Computed values

formula & space group & case & theory & remark & result \\
\hline
CaY2Te4 & P2/m & electrons & r2SCAN + SOC & The undoped crystal's own electrons and holes change the coefficient by 10 μV/K or more up to 10¹⁹ per cm³ at 900 K, and the second set's often at heavier doping and lower temperature too. Those values hang on the gap, and on giving electrons and holes the same relaxation time. r2SCAN usually makes a gap too narrow. HSE06 gives these bands a gap of 0.90 eV & Seebeck coefficient α for a doping density of 1e+18/cm³ at 900 K -278 μV K⁻¹; Seebeck coefficient α for a doping density of 1e+19/cm³ at 900 K -408 μV K⁻¹; Seebeck coefficient α for a doping density of 1e+20/cm³ at 900 K -236 μV K⁻¹; Seebeck coefficient α for a doping density of 1e+21/cm³ at 900 K -91 μV K⁻¹ \\
barium oxide Ba4O3 & R-3m & (01-12) face, Ba-terminated, with half a plane of O, Ba and O beneath & r2SCAN+rVV10 & - & work function φ 2.6 eV \\
La4CuSn8 intermetallic & Pmm2 & - & DFT-r2SCAN & - & V/N 28 Å³/atom \\
La2Pd4InSi3 & P-4m2 & - & DFT-r2SCAN & - & wavelength at the reflectance minimum 390 nm; minimum reflectance of the dip 31 % \\
Gd4Zr3O12 & P1 & - & DFT-r2SCAN & - & elastic stiffness C45 0.3 GPa; elastic stiffness C46 3.2 GPa; elastic stiffness C56 2.9 GPa \\
strontium magnesium antimonide Sr2Mg2Sb3 & C2/m & - & r2SCAN+rVV10 & - & Bader volume averaged over Sr sites 21.0 Å³; Bader volume averaged over Mg sites 7.8 Å³; Bader volume averaged over Sb sites 53.4 Å³ \\
AuAgBaSiTe3Se & P1 & - & DFT-HSE06 & - & density 6.089 g/cm3; average nearest-neighbor distance ⟨d_NN⟩ 2.601 angstrom; unit-cell parameter a 6.817 angstrom; lattice parameter b 6.887 angstrom; cell parameter along the c axis 7.037 angstrom; first-shell ⟨d⟩ at the Ba site 3.507 angstrom \\
Zr3Fe2Zn3 intermetallic & P-62m & - & DFT-r2SCAN & - & ε_2^inter(0.5 eV) 73; ε_2^inter(0.75 eV) 52; ε_2^inter(1 eV) 45; ε_2^inter(1.25 eV) 38; ε_2^inter(1.5 eV) 30; ε_2^inter(2 eV) 21 \\
Ba2PtZrO6 & Fm-3m & Cr on Zr's site & r2SCAN with HSE06 band edges & further charges may be stable & E_ZPL (electron capture, initial charge 0) 2.00 eV; lattice reorganization energy λ (e⁻ capture, initial q = 0) 0.47 eV; mean phonon energy E_ph for capture of an electron by the 0 charge state 75 meV; lower bound on the HR factor for electron capture at charge 0 6.3; classical barrier height E_b for radiationless electron capture at defect charge 0 1.25 eV; photoluminescence peak energy for radiative recombination of a conduction-band electron with the defect in charge state 0 1.53 eV \\
Tl3GdBr6 & C2 & - & r2SCAN+rVV10 shifted to the HSE06 gap & - & long-wavelength refractive index 1.94; electronic contribution to the dielectric constant 3.77; index of refraction n for 589 nm light 2.00; long-wavelength Δn 0.071; birefringence at 589 nm 0.081; V_d 23 \\
C32H32N2O4S4 & P-1 & - & r2SCAN+rVV10 & - & conduction-band density-of-states effective mass 2.4 m_0; electron effective density of states (Nc) at 300 K 9.1e+19 cm^-3; energy difference between the first and second conduction bands 0.31 eV; effective hole mass 29 m_0; valence-band density-of-states effective mass 9.9 m_0; valence band effective density of states N_v at 300 K 7.8e+20 cm^-3 \\
sodium tantalum niobium oxide Na2TaNbO4 & P-6m2 & - & DFT-HSE06 & - & magnetization M 0.0 μB/atom \\